Simulation summary

* CaNiCN (P4/nmm): r2SCAN cell volume V 87.92 Å³, number of atoms in the cell 8, volume per atom 10.99 Å³
* Ga2HfZrP4F2 (Imm2): r2SCAN cell volume V 381.7 Å³, number of formula units Z 2
* Ca2Rh5AlB2 (P4/mbm): r2SCAN cell volume V 275.8 Å³, number of formula units Z 2
* Cr3Pb (Pm-3n): LDA (remark: doubtful) cell volume V (Z = 2) 106.6 Å³
* Pb2ZrSnO6 (P4/mmm): SevenNet-0 (machine-learned potential) cell volume V (10 atoms) 144.8 Å³, volume per atom 14.48 Å³
* CsSrF3 (cesium strontium fluoride) (R-3c): r2SCAN+SOC cell volume V (hexagonal axes, Z = 6) 643.4 Å³
* Cs3Bi3Se5S (Cm): PBEsol cell volume V (Z = 2) 779.4 Å³
* MgCo2S4 (magnesium cobalt sulfide) (Fd-3m): r2SCAN cell volume V (56 atoms) 929.0 Å³
* Nb (Fddd): r2SCAN cell volume V (8 atoms) 146.6 Å³
* germanium disulfide-II: PBEsol cell volume V 280.5 Å³, number of atoms in the cell 12, volume per atom 23.37 Å³
* CsRbAg2SSe (Pm): PBEsol (remark: doubtful: it relaxed to a cell whose proportions differ from the given one's by over 8%) cell volume V 215.3 Å³, number of formula units Z 1
* In3BP4 (Pmm2): HSE06 cell volume V (8 atoms) 171.9 Å³, volume per atom 21.49 Å³
* RhInSb2 (Immm): r2SCAN+rVV10 cell volume V 818.6 Å³, number of formula units Z 8
* RbIrTaO6 (P4122): r2SCAN cell volume V 548.3 Å³, number of atoms in the cell 36
* CaGaAsO (P63mc): r2SCAN cell volume V 150.9 Å³, number of atoms in the cell 8
* CaRuO4F (C2/m): SevenNet-l3i5 (machine-learned potential) cell volume V 522.5 Å³, number of atoms in the cell 28
* Nd2CuO4 (neodymium cuprate) (I4/mmm): SevenNet-l3i5 (machine-learned potential) cell volume V (14 atoms) 194.8 Å³
* Si4CSn2Ge (P1): PET-OMAD-S (machine-learned potential) (remark: doubtful: it relaxed to a cell whose proportions differ from the given one's by over 8%) cell volume V (Z = 2) 312.0 Å³, volume per atom 19.50 Å³
* MnTlNiO4 (Imma): PBE+U cell volume V 347.5 Å³, number of atoms in the cell 28, volume per atom 12.41 Å³
* Ba3SrF8 (Pm-3m): PET-OMAD-S (machine-learned potential) cell volume V 222.5 Å³, number of formula units Z 1, volume per atom 18.54 Å³
* K4Nb3SbO12 (R-3m): r2SCAN cell volume V (hexagonal axes, Z = 3) 760.2 Å³, volume per atom 12.67 Å³
* Cs6InAs3 (P21/m): PBE cell volume V (Z = 2) 855.2 Å³, volume per atom 42.76 Å³
* CaCuO2 (Cmcm): r2SCAN+U cell volume V (16 atoms) 199.8 Å³
* Fe4Ni (Fmmm): EAM (force field) cell volume V 233.7 Å³, number of formula units Z 4
* Ta3V5O20 (P1): r2SCAN+U cell volume V (Z = 1) 441.6 Å³
* Ta3Nb3C2N4 (Cm): r2SCAN cell volume V (24 atoms) 258.6 Å³, volume per atom 10.77 Å³
* KZnP (P63/mmc): PBEsol cell volume V 142.1 Å³, number of atoms in the cell 6
* SnHgZn2Te2Se2 (P1): r2SCAN cell volume V (8 atoms) 234.5 Å³
* Ti2SiBiTe2 (P-4m2): LDA cell volume V (6 atoms) 123.3 Å³, volume per atom 20.55 Å³
* Ni4In3Sn2Sb (P3m1): CHGNet 0.3.0 (machine-learned potential) cell volume V (Z = 1) 190.4 Å³, volume per atom 19.04 Å³
* MoBr3 (molybdenum tribromide) (P-62m): r2SCAN+rVV10 cell volume V 229.4 Å³, number of atoms in the cell 8
* KFe2Ti4O11(OH) (C2/m): r2SCAN+U cell volume V 923.2 Å³, number of formula units Z 4, volume per atom 11.54 Å³